Calculated properties

We ran r²SCAN on BPt2Rh4Sn2 in No. 139 and found that its number of 4d electrons per rhodium atom in filled states is 8.4, its mean energy of the filled rhodium 4d states measured from the Fermi level is -2.65 eV, its number of 5d electrons per platinum atom in filled states is 8.9, its mean energy of the filled platinum 5d states measured from the Fermi level is -3.88 eV, its number of 5s electrons per tin atom in filled states is 1.4 and its mean energy of the filled tin 5s states measured from the Fermi level is -8.28 eV.
We ran r2SCAN+rVV10 on BaRuSb2 in No. 63 and found that its number of 5p electrons per barium atom in filled states is 6.0, its mean energy of the filled barium 5p states measured from the Fermi level is -13.43 eV, its number of 4d electrons per ruthenium atom in filled states is 7.7, its mean energy of the filled ruthenium 4d states measured from the Fermi level is -1.87 eV, its number of 5s electrons per antimony atom in filled states is 1.7 and its mean energy of the filled antimony 5s states measured from the Fermi level is -9.46 eV.
When Al12Eu3Rh4 in No. 194 is calculated with r²SCAN, the number of 5d electrons per europium atom in filled states is 2.1, the mean energy of the filled europium 5d states measured from the Fermi level is -2.76 eV, the number of 4f electrons per europium atom in filled states is 6.8, the mean energy of the filled europium 4f states measured from the Fermi level is -0.33 eV, the number of 4d electrons per rhodium atom in filled states is 8.4 and the mean energy of the filled rhodium 4d states measured from the Fermi level is -3.04 eV.
When O14S3Ta2 in No. 33 is calculated with r²SCAN, the number of 5d electrons per tantalum atom in filled states is 2.5, the normalized first moment of the occupied Ta 5d projected density of states about the VBM is -3.38 eV, the number of 3p electrons per sulfur atom in filled states is 1.2, the normalized first moment of the occupied S 3p projected density of states about the VBM is -6.45 eV, the number of 2p electrons per oxygen atom in filled states is 4.8 and the normalized first moment of the occupied O 2p projected density of states about the VBM is -2.84 eV.
When AgGa6La in No. 123 is calculated with r²SCAN, the number of 4s electrons per gallium atom in filled states is 1.1, the mean energy of the filled gallium 4s states measured from the Fermi level is -6.74 eV, the number of 4p electrons per gallium atom in filled states is 2.1 and the mean energy of the filled gallium 4p states measured from the Fermi level is -3.61 eV.
We ran r²SCAN on Sm3Co2Ge4 in C2/m and found that its number of 4p electrons per germanium atom in filled states is 2.9 and its mean energy of the filled germanium 4p states measured from the Fermi level is -2.83 eV.
When As3Sb4 in No. 166 is calculated with r2SCAN+rVV10, the number of 4p electrons per arsenic atom in filled states is 3.4 and the mean energy of the filled arsenic 4p states measured from the Fermi level is -3.72 eV.
When Cl6InKSn in No. 149 is calculated with r2SCAN+rVV10, the number of 3p electrons per potassium atom in filled states is 6.0, the normalized first moment of the occupied K 3p projected density of states about the VBM is -12.32 eV, the number of 5s electrons per indium atom in filled states is 0.8, the normalized first moment of the occupied In 5s projected density of states about the VBM is -7.09 eV, the number of 5p electrons per indium atom in filled states is 1.4 and the number of 5s electrons per tin atom in filled states is 2.0.
When CsCmMo2O8 in No. 49 is calculated with r²SCAN, the number of 5p electrons per cesium atom in filled states is 6.0, the normalized first moment of the occupied Cs 5p projected density of states about the VBM is -6.45 eV, the Cm 6d orbital occupancy per atom is 1.1, the center of gravity of occupied Cm 6d states relative to the valence band edge Ev is -3.45 eV, the Cm 5f orbital occupancy per atom is 7.1 and the center of gravity of occupied Cm 5f states relative to the valence band edge Ev is -0.50 eV.
We ran r2SCAN+U on F12RbTl2V3 in No. 166 and found that its number of 4p electrons per rubidium atom in filled states is 6.0, its normalized first moment of the occupied Rb 4p projected density of states about the VBM is -9.57 eV, its number of 6s electrons per thallium atom in filled states is 1.9, its normalized first moment of the occupied Tl 6s projected density of states about the VBM is -3.53 eV, its number of 6p electrons per thallium atom in filled states is 0.4 and its normalized first moment of the occupied Tl 6p projected density of states about the VBM is -4.67 eV.
We ran r²SCAN on Ba3CaSn2 in No. 72 and found that its number of 5p electrons per barium atom in filled states is 6.0, its normalized first moment of the occupied Ba 5p projected density of states about the VBM is -14.32 eV, its number of 5s electrons per tin atom in filled states is 1.7, its normalized first moment of the occupied Sn 5s projected density of states about the VBM is -6.44 eV, its number of 5p electrons per tin atom in filled states is 4.4 and its normalized first moment of the occupied Sn 5p projected density of states about the VBM is -1.02 eV.
When MgNi3Sn3 in R-3 is calculated with r²SCAN, the number of 3d electrons per nickel atom in filled states is 9.0, the mean energy of the filled nickel 3d states measured from the Fermi level is -1.90 eV, the number of 5s electrons per tin atom in filled states is 1.5, the mean energy of the filled tin 5s states measured from the Fermi level is -7.93 eV, the number of 5p electrons per tin atom in filled states is 2.9 and the mean energy of the filled tin 5p states measured from the Fermi level is -3.59 eV.
When La5Cu2Zn5 in C2/m is calculated with r²SCAN, the number of 3d electrons per zinc atom in filled states is 9.9 and the mean energy of the filled zinc 3d states measured from the Fermi level is -7.32 eV.
We ran r²SCAN on PuIn in P4/mmm and found that its number of 5p electrons per indium atom in filled states is 1.7 and its mean energy of the filled indium 5p states measured from the Fermi level is -2.02 eV.
We ran r²SCAN on Ga21Ho4Ni10 in No. 12 and found that its number of 4p electrons per gallium atom in filled states is 2.2 and its mean energy of the filled gallium 4p states measured from the Fermi level is -3.87 eV.
When TlScTe2 in R-3m is calculated with r2SCAN+rVV10, the number of 6s electrons per thallium atom in filled states is 1.9, the normalized first moment of the occupied Tl 6s projected density of states about the VBM is -5.91 eV, the number of 6p electrons per thallium atom in filled states is 1.1, the number of 3d electrons per scandium atom in filled states is 1.7, the normalized first moment of the occupied Sc 3d projected density of states about the VBM is -3.08 eV and the number of 5s electrons per tellurium atom in filled states is 1.7.
We ran r²SCAN on IrNiScZr in No. 216 and found that its number of 3d electrons per scandium atom in filled states is 1.9, its mean energy of the filled scandium 3d states measured from the Fermi level is -2.82 eV, its number of 4d electrons per zirconium atom in filled states is 3.1, its mean energy of the filled zirconium 4d states measured from the Fermi level is -3.00 eV, its number of 3d electrons per nickel atom in filled states is 8.8 and its mean energy of the filled nickel 3d states measured from the Fermi level is -2.20 eV.
We ran r²SCAN on ScHfAg2Sn2 in P3m1 and found that its number of 5s electrons per tin atom in filled states is 1.4, its mean energy of the filled tin 5s states measured from the Fermi level is -8.34 eV, its number of 5p electrons per tin atom in filled states is 3.3 and its mean energy of the filled tin 5p states measured from the Fermi level is -3.23 eV.
We ran r²SCAN on In9Sc2Y in No. 123 and found that its number of 5p electrons per indium atom in filled states is 2.0 and its mean energy of the filled indium 5p states measured from the Fermi level is -3.40 eV.
We ran r²SCAN on Nb4GaSi in P4/mcc and found that its number of 4d electrons per niobium atom in filled states is 4.2, its mean energy of the filled niobium 4d states measured from the Fermi level is -2.13 eV, its number of 4s electrons per gallium atom in filled states is 1.0, its mean energy of the filled gallium 4s states measured from the Fermi level is -7.25 eV, its number of 4p electrons per gallium atom in filled states is 2.3 and its mean energy of the filled gallium 4p states measured from the Fermi level is -3.01 eV.
When Rh4Sc3Ta in No. 123 is calculated with r²SCAN, the number of 3d electrons per scandium atom in filled states is 1.8, the mean energy of the filled scandium 3d states measured from the Fermi level is -2.72 eV, the number of 5d electrons per tantalum atom in filled states is 3.8, the mean energy of the filled tantalum 5d states measured from the Fermi level is -3.43 eV, the number of 4d electrons per rhodium atom in filled states is 8.4 and the mean energy of the filled rhodium 4d states measured from the Fermi level is -3.14 eV.
We ran r²SCAN on Cu3ScZn2 in No. 194 and found that its number of 3d electrons per scandium atom in filled states is 2.0, its mean energy of the filled scandium 3d states measured from the Fermi level is -2.09 eV, its number of 3d electrons per copper atom in filled states is 9.8, its mean energy of the filled copper 3d states measured from the Fermi level is -3.35 eV, its number of 3d electrons per zinc atom in filled states is 10 and its mean energy of the filled zinc 3d states measured from the Fermi level is -7.49 eV.
We ran r2SCAN+U on Ba2CrO6Ta in No. 225 and found that its number of 2p electrons per oxygen atom in filled states is 5.1 and its normalized first moment of the occupied O 2p projected density of states about the VBM is -2.71 eV.
We ran r2SCAN+U on CdNpO6Ti in No. 163 and found that its number of 4d electrons per cadmium atom in filled states is 9.9, its normalized first moment of the occupied Cd 4d projected density of states about the VBM is -6.35 eV, its number of 6d electrons per neptunium atom in filled states is 1.6, its normalized first moment of the occupied Np 6d projected density of states about the VBM is -3.51 eV, its number of 5f electrons per neptunium atom in filled states is 3.5 and its normalized first moment of the occupied Np 5f projected density of states about the VBM is -1.45 eV.
When CsGaAl2Cl8 in R-3 is calculated with r2SCAN+rVV10, the number of 5p electrons per cesium atom in filled states is 6.0, the normalized first moment of the occupied Cs 5p projected density of states about the VBM is -6.49 eV, the number of 4s electrons per gallium atom in filled states is 2.0, the normalized first moment of the occupied Ga 4s projected density of states about the VBM is -2.05 eV, the number of 4p electrons per gallium atom in filled states is 0.7 and the number of 3p electrons per aluminum atom in filled states is 1.5.
We ran r2SCAN+rVV10 on K2AgBr4 in P4/mmm and found that its number of 3p electrons per potassium atom in filled states is 6.0, its normalized first moment of the occupied K 3p projected density of states about the VBM is -12.67 eV, its number of 4d electrons per silver atom in filled states is 9.6, its normalized first moment of the occupied Ag 4d projected density of states about the VBM is -3.87 eV, its number of 4p electrons per bromine atom in filled states is 5.6 and its normalized first moment of the occupied Br 4p projected density of states about the VBM is -2.02 eV.
We ran r²SCAN on ScNbGa in P4/nmm and found that its number of 3d electrons per scandium atom in filled states is 1.7, its mean energy of the filled scandium 3d states measured from the Fermi level is -1.41 eV, its number of 4d electrons per niobium atom in filled states is 4.3, its mean energy of the filled niobium 4d states measured from the Fermi level is -1.70 eV, its number of 4s electrons per gallium atom in filled states is 1.2 and its mean energy of the filled gallium 4s states measured from the Fermi level is -6.48 eV.
When BiGd3O7 in No. 63 is calculated with r²SCAN, the number of 5d electrons per gadolinium atom in filled states is 1.1, the normalized first moment of the occupied Gd 5d projected density of states about the VBM is -2.48 eV, the number of 4f electrons per gadolinium atom in filled states is 7.1, the normalized first moment of the occupied Gd 4f projected density of states about the VBM is -2.46 eV, the number of 6s electrons per bismuth atom in filled states is 1.0 and the normalized first moment of the occupied Bi 6s projected density of states about the VBM is -9.07 eV.
When ErKTe2 in No. 166 is calculated with r2SCAN+rVV10, the number of 3p electrons per potassium atom in filled states is 6.0, the normalized first moment of the occupied K 3p projected density of states about the VBM is -13.88 eV, the number of 5d electrons per erbium atom in filled states is 1.8, the number of 5s electrons per tellurium atom in filled states is 1.7, the normalized first moment of the occupied Te 5s projected density of states about the VBM is -10.24 eV and the number of 5p electrons per tellurium atom in filled states is 4.8.
When ZrRh3Ga2 in P-3m1 is calculated with r²SCAN, the number of 4d electrons per zirconium atom in filled states is 2.9, the mean energy of the filled zirconium 4d states measured from the Fermi level is -3.64 eV, the number of 4d electrons per rhodium atom in filled states is 8.4, the mean energy of the filled rhodium 4d states measured from the Fermi level is -3.27 eV, the number of 4s electrons per gallium atom in filled states is 1.1 and the mean energy of the filled gallium 4s states measured from the Fermi level is -7.91 eV.
We ran r2SCAN+U on MnCr2MoO8 in Cmmm and found that its number of 3d electrons per manganese atom in filled states is 4.8, its mean energy of the filled manganese 3d states measured from the Fermi level is -4.91 eV, its number of 3d electrons per chromium atom in filled states is 4.0, its mean energy of the filled chromium 3d states measured from the Fermi level is -2.97 eV, its number of 4d electrons per molybdenum atom in filled states is 3.4 and its mean energy of the filled molybdenum 4d states measured from the Fermi level is -4.66 eV.
When CsSe5UY in No. 63 is calculated with r2SCAN+rVV10, the number of 4p electrons per selenium atom in filled states is 4.5 and the normalized first moment of the occupied Se 4p projected density of states about the VBM is -2.48 eV.